Simulation summary

1. Ti2Ta2NbB6 (Cmmm): r2SCAN σ_abs/V for a small spherical nanoparticle in water at λ = 400–700 nm 13 μm²/μm³, σ_abs/V for a small spherical nanoparticle in water at λ = 700–1350 nm 4.9 μm²/μm³
2. Ca4TeSeF4 (Cmmm): PET-OMAD-S (machine-learned potential) lowest optical phonon frequency at Γ (imaginary shown as negative) 51.27 cm-1
3. BaTb2S4 (Pnma): r²SCAN+rVV10 bulk modulus K 65 GPa
4. Ba3BiO6 (R-3): r2SCAN magnitude of CQ(O) 3.90 MHz, maximum oxygen nuclear quadrupole resonance (NQR) frequency 1.13 MHz
5. Fr3CoH6 (Fm-3m): r2SCAN E_f -0.21 eV per atom
6. Al2TiTe5 (P-1): r²SCAN+rVV10 volume 32.1 Å³ per atom
7. ZrTa3C4 (I4/mmm), carbon vacancy hopping, path: the easiest: r²SCAN on a learned potential's paths activation energy for migration 3.09 eV
8. Rb2AgCeBr6 (P21/c): r²SCAN+U ΔE_hull 23 meV/atom, calculated density 4.21 g/cc
9. Cs2PtI6 (Fm-3m), at 300 K: r²SCAN+rVV10 cubic force at classical thermal amplitudes (% of harmonic) 24, percent of heat-carrying phonon scattering due to four-phonon processes 19, 100 × κC/(κP + κC) 17
10. TiMnAl2 (P4/mmm): r2SCAN single-crystal elastic constant C11 193 GPa, single-crystal elastic constant C12 40.4 GPa, single-crystal elastic constant C13 79.1 GPa, single-crystal elastic constant C33 121 GPa, single-crystal elastic constant C44 122 GPa, single-crystal elastic constant C66 65.1 GPa
11. Ba2PbSnSe3S (Pm), +2% strain along the [001] axis, no transverse cell relaxation: PBEsol lowest optical phonon frequency at Γ (imaginary shown as negative) 35.45 cm-1
12. B4 magnesium selenide, Ce_Mg: r²SCAN+rVV10 with HSE06 band edges (remark: further charges may be stable) zero-phonon line energy E_ZPL for capture of a hole by the defect with charge 0 3.34 eV, E_rel (h⁺ capture at q = 0) 0.33 eV, mean phonon energy of the q → q + 1 hole-capture transition with q = 0 29 meV, lower-bound Huang-Rhys factor for capture of a hole by the defect with charge 0 11.6, classical barrier ΔEb for non-radiative hole capture in the 0 charge state 6.82 eV, photoluminescence peak energy for radiative recombination of a valence-band hole with the defect in charge state 0 3.01 eV
13. ε-AuSn2, dilute Mn impurity: r2SCAN (remark: it replaces Au) ΔH_sol at saturation 0.92 eV, ΔV on adding the solute -3.9 Å³ per solute atom, impurity moment μ_imp 3.5 μB
14. calcium sulfide (F-43m), temperature: 300: Boltzmann equation in PET-MAD, on a structure that the potential relaxed and DFT didn't mean lattice thermal conductivity κL at 300 K (BTE, machine learning potential) 22.18 W/(m·K), κL along the highest-κL direction (BTE, MLIP, 300 K) 22.18 W/(m·K), min. principal κL (300 K, BTE, MLIP) 22.18 W/(m·K), MLIP-based Boltzmann-transport lattice thermal conductivity anisotropy (highest/lowest direction) at 300 K 1.00, κL,avg (300 K, isotopically pure, BTE, MLIP) 22.64 W/(m·K), mean relative phonon linewidth at 300 K (BTE, machine-learning potential) 0.83 %
15. CsNpF6 (R-3): r²SCAN+U calculated energy gap 2.06 eV
16. TlBaTeBr (R-3m): r²SCAN+rVV10 valence-band separation Ev1 − Ev2 0.14 eV
17. Ti4CuAu3 (P4mm): r2SCAN free-carrier plasma energy without interband screening 3.49 eV, minimum unscreened ħω_p over polarizations 2.74 eV, lowest plasmon energy 13.10 eV, total solar absorptance of an opaque surface 44 %, visible light transmittance of a 10 nm film 18 %, spectral width of the indefinite-permittivity range 0.00 eV
18. Y2MnC4 (P-1): r2SCAN single-crystal elastic constant C45 -2.6 GPa, single-crystal elastic constant C46 5.5 GPa, single-crystal elastic constant C56 -8.3 GPa
19. TiNi2Cu (I4/mmm): r2SCAN E_f -0.34 eV per atom
20. Cs2HgNbCl6 (C2/m): r²SCAN+rVV10 Cs 5p orbital occupancy per atom 6.0, band center ε_5p − E_VBM of occupied Cs states -8.54 eV, Hg 5d orbital occupancy per atom 10, band center ε_5d − E_VBM of occupied Hg states -5.35 eV, Nb 4d orbital occupancy per atom 3.5, Cl 3p orbital occupancy per atom 5.5
21. ZnGa2Te2S2 (C2): r²SCAN+rVV10 shifted to the HSE06 gap refractive index for 589 nm light polarised parallel to the b-axis 2.88, principal refractive index at 589 nm (axis nearly normal to the ab plane) 2.96, index of refraction at 7° to the a-axis for a wavelength of 589 nm 3.07
22. NiMnS4 (C2/m), T = 300 K: r²SCAN+rVV10 (remark: metallic, and in good metals electrons carry most of the heat; the lattice part leaves out scattering by electrons, so may be too high) κ_lat 37 W/(m·K), κL (isotopically pure) 38 W/(m·K), lattice thermal conductivity at a grain size of 100 nm 20 W/(m·K), thermal diffusivity α (lattice only) 17 mm²/s, CV/V 2.11 MJ/(m³ K), heat-capacity-weighted mean anharmonic linewidth relative to frequency (%) 0.38
23. RbAg2SbS4 (P3221): HSE06 E_f -0.47 eV per atom
24. Ni4AlSi3 (R3): r²SCAN, at 300 K with vibrations equilibrium volume at 300 K (r2SCAN + phonons) 11.39 Å³ per atom